{"formula": "LaBiO₃", "sg": "R3̄", "case": "at T = 300 K", "xc": "r2SCAN", "phononic part of the thermal conductivity for heat flow along the crystallographic a axis [W m⁻¹ K⁻¹]": 2.2, "κL along b [W m⁻¹ K⁻¹]": 2.2, "phonon thermal conductivity parallel to c [W m⁻¹ K⁻¹]": 2.0}
{"formula": "MgFeO(BO₃) warwickite", "xc": "r2SCAN+U", "hole effective mass along the c axis [mₑ]": 1.6, "mh* along b [mₑ]": 7.1, "hole effective mass along a [mₑ]": 13}
{"formula": "Ti₃Zr₂ amorphous alloy", "xc": "r2SCAN", "remark": "a learned potential made the glass; some cells are partly ordered; this method failed its lab check", "total thermal conductivity κ_tot at T = 300 K [W m⁻¹ K⁻¹]": 5.11, "electronic contribution to the thermal conductivity at 300 K [W m⁻¹ K⁻¹]": 4.40, "lattice thermal conductivity at 300 K [W m⁻¹ K⁻¹]": 0.70}
{"formula": "amorphous Hf38Zr29La21Mg12 oxynitride with 40% N", "xc": "r2SCAN+rVV10", "remark": "a learned potential made the glass", "harmonic specific heat at 500 K [J/g·K]": 0.375, "harmonic specific heat at 600 K [J/g·K]": 0.387}
{"formula": "BaLaAu₁₀", "sg": "Pmmm", "xc": "r2SCAN", "absolute value of the nuclear quadrupole coupling constant of lanthanum [MHz]": 63.6, "highest ν_NQR(La) [MHz]": 13.6}
{"formula": "Ca₂GaBiAs", "sg": "P2₁/m", "xc": "r2SCAN+rVV10", "λ at the reflectance dip [nm]": 550, "R_min at the reflectivity dip [%]": 35}
{"formula": "Ta₂MoO₇", "sg": "P2₁/c", "xc": "r2SCAN+U+rVV10", "remark": "the magnetic order is undecided", "site magnetic moment (max.) [Bohr magnetons]": 1.20, "volume magnetization μ0M [T]": 0.20, "magnitude of the spin polarization at the Fermi level [%]": 100, "energy of the lowest non-ferromagnetic order relative to the ferromagnetic state [meV per magnetic atom]": 0.0}
{"formula": "BaCrUO6", "sg": "C2", "xc": "r2SCAN+U shifted to the HSE06 gap", "theoretical blueshift of the absorption onset from the bandgap [eV]": 0.19, "direct absorption edge (α = 10 μm⁻¹) [eV]": 3.37, "direct absorption coefficient at 589 nm [per μm]": 0.00, "ideal PCE at 0.5 μm absorber thickness (direct transitions only) [%]": 8.8}
{"formula": "BiIrO₄ (101̄) surface", "sg": "P2₁/c", "case": "Bi-terminated, with IrO beneath", "xc": "r2SCAN", "μ_loc (topmost Ir atoms) [Bohr magnetons]": 0.00}
{"formula": "a-Te-Ge-Sb (23 at.% Ge and 23 at.% Sb, balance Te)", "xc": "r2SCAN+rVV10", "remark": "a learned potential made the glass", "mean Born charge of Ge [e]": 2.08, "mean Born charge of Sb [e]": 2.87, "mean Born charge of Te [e]": -2.05}
{"formula": "InAl₃P₃Sb", "sg": "P3m1", "xc": "HSE06", "remark": "without LO-TO splitting", "highest phonon wavenumber at q = 0 (without LO–TO splitting) [cm⁻¹]": 455}
{"formula": "SnGeSe₃", "sg": "P2₁/c", "xc": "r2SCAN+rVV10", "exfoliation energy without layer relaxation [meV Å⁻²]": 24.4, "interlayer spacing in the crystal [Å]": 7.24, "closest interlayer contact distance [Å]": 3.54}
{"formula": "Li₂PtGa", "sg": "F4̄3m", "xc": "r2SCAN", "first-neighbor distance r(Li–Li) [Å]": 2.60, "minimum Pt–Ga interatomic distance [Å]": 2.60}
{"formula": "In3Sn2PbSb3", "sg": "R3", "xc": "AM05", "theoretical band-gap energy [eV]": 0.0}
{"formula": "Cu₂PdSe₃", "sg": "C2/m", "xc": "r2SCAN", "ΔEf [eV/atom]": -0.2}
{"formula": "SrRuRhAs₂", "sg": "I4̄m2", "xc": "r2SCAN", "shear modulus G [GPa]": 38.3, "Young's modulus of elasticity [GPa]": 100, "Poisson's coefficient ν": 0.31, "D_calc [g/cm³]": 7.31, "inverse volume compressibility [GPa]": 81.5, "universal anisotropic index": 2.4}
{"formula": "a-Se-S-As (29 at.% S and 13 at.% As, balance Se)", "xc": "r2SCAN+rVV10", "remark": "a learned potential made the glass", "material density [g/cm³]": 3.61}
{"formula": "La3Co2Ni4", "sg": "C2/m", "xc": "r2SCAN", "electron occupation of the 5d subshell per lanthanum atom": 2.3, "centre of gravity of the occupied La 5d states with respect to the Fermi energy [eV]": -2.33, "electron occupation of the 4f subshell per lanthanum atom": 0.2, "centre of gravity of the occupied La 4f states with respect to the Fermi energy [eV]": -1.69, "electron occupation of the 3d subshell per cobalt atom": 7.8, "centre of gravity of the occupied Co 3d states with respect to the Fermi energy [eV]": -2.22}
{"formula": "Ba₃Zn₃N₄", "sg": "Pmmn", "xc": "r2SCAN", "site magnetic moment (max.) [Bohr magnetons]": 0.28, "volume magnetization μ0M [T]": 0.00, "magnitude of the spin polarization at the Fermi level [%]": 0.00}
{"formula": "Ba₂ScVO₆", "sg": "Fm3̄m", "xc": "r2SCAN", "K/μ": 1.59, "longitudinal sound velocity [km/s]": 7.13, "S-wave velocity VS [km/s]": 4.17, "mean sound velocity vm [km/s]": 4.62, "Debye temperature θD [K]": 585, "minimal lattice thermal conductivity (k_min) [W m⁻¹ K⁻¹]": 1.6}
{"formula": "Ca2SeS", "sg": "R-3m", "case": "(10-14) surface, ending in Ca2SeS over Ca2SeS", "xc": "r2SCAN", "surface energy γ [J m⁻²]": 0.5}
{"formula": "BaTa₂O₆", "sg": "P3̄1m", "xc": "BLYP", "frequency of the lowest Γ-point optical mode (negative values denote imaginary frequencies) [cm⁻¹]": -33.29}
{"formula": "Ba₄Cu₃Ge₂₀", "sg": "Pm3̄n", "xc": "r2SCAN", "ΔEf [eV/atom]": -0.3}
{"formula": "alpha-MnMoO₄", "sg": "C2/m", "lab value": "density 4.05 g/cm³ (α, 297 K, pycnometry)", "xc": "r2SCANh", "theoretical minimum vertical gap between the valence and conduction bands [eV]": 3.10, "theoretical band gap with SOC [eV]": 3.10, "D_calc [g/cm³]": 4.19, "decomposition energy ΔEd (compound minus competing phases) [meV atom⁻¹]": 11}